DFT results

orthorhombic O6 V2 Zn1 (space group #38)
functional: GGA-PBEsol
unit-cell volume: 267.8 Å³
number of formula units Z: 2

tetragonal Co2 Mo1 Ni1 (space group #119)
functional: SevenNet-l3i5 (machine-learned potential)
unit cell volume: 94.23 Å³
number of atoms in the cell: 8
volume per atom: 11.78 Å³

monoclinic Au1 Cl6 V1 (space group #14)
functional: r2SCAN+U+rVV10
unit cell volume: 804.8 Å³
number of formula units Z: 4
volume per atom: 25.15 Å³

orthorhombic Ni1 Sn1 Tm1 (space group #62)
functional: r2SCAN meta-GGA
unit cell volume (12 atoms): 233.6 Å³
volume per atom: 19.47 Å³